We ran r2SCAN+rVV10 with HSE06 band edges on Pm-3m RbHgF3(100) on Fm-3m CaS(100) and found that its Ev(RbHgF3) - Ev(CaS) is -1.15 eV and its Ec(RbHgF3) - Ec(CaS) is -2.32 eV.
We ran HSE06 with spin–orbit coupling on holes in ThAgPO [P4/nmm] and found that its peak τ-scaled power factor σS²/τ at 300 K under the constraint abs(S) ≥ 100 μV K⁻¹ is 2.3 ×10¹⁰ W/(m K² s) and its peak τ-scaled power factor σS²/τ at 600 K under the constraint abs(S) ≥ 100 μV K⁻¹ is 9.3 ×10¹⁰ W/(m K² s).
We ran r2SCAN meta-GGA on skutterudite iridium triarsenide and found that its low-frequency dielectric constant is 21.0.
When Co6AuP4 [P-6m2] is calculated with r2SCAN meta-GGA, the net magnetic moment μ is 0.00 Bohr magnetons per atom.
When triclinic HZO (001) [baddeleyite (001)]/bixbyite lutetium oxide (100) is calculated with r2SCAN+rVV10 with HSE06 band edges, the Ev(HfZrO4) - Ev(Lu2O3) is -0.42 eV and the Ec(HfZrO4) - Ec(Lu2O3) is -0.77 eV.
We ran r2SCAN meta-GGA on Fe2Pd3Cu3 [Immm] and found that its EFG tensor eigenvalue Vzz for Fe is 4.53 ×10²¹ V/m² and its EFG asymmetry parameter η at the Fe site is 0.03.
When NbRu2In [Fm-3m] is calculated with DFT (PBEsol), the E_form is -0.26 eV per atom.
We ran r2SCAN meta-GGA on TiRhGa5 [P4/mmm] and found that its Bader partial charge averaged over Ti sites is 1.22 e, its Bader partial charge averaged over Rh sites is -1.04 e and its Bader partial charge averaged over Ga sites is -0.04 e.
We ran optB88-vdW on Fe2CoPt6Ni3 [C2/m] and found that its calculated electronic band gap is 0.00 eV.
When ScPd2Al3 [P6/mmm] is calculated with HSE06 hybrid DFT, the lowest Γ-point phonon frequency excluding acoustic modes (imaginary reported as negative) is 43.83 1/cm.
When Ta3WN4 [P-6m2] is calculated with rMS-RPBEl, the volume per atom is 10.6 Å^3/atom.
We ran r2SCAN meta-GGA on RbBrO4 [Pnma] and found that its average frequency weighted by the Rb partial VDOS is 72 1/cm, its average frequency weighted by the Br partial VDOS is 326 1/cm and its average frequency weighted by the O partial VDOS is 406 1/cm.